First-principles data

full-Heusler MnCo2Ge was studied in DFT (PBE), where its cell volume V equals 188.3 Å³ and its number of formula units Z equals 4.